[r²SCAN-L] VTaC2 [R-3m]: unit cell volume (hexagonal axes, 12 atoms) = 122.0 Å³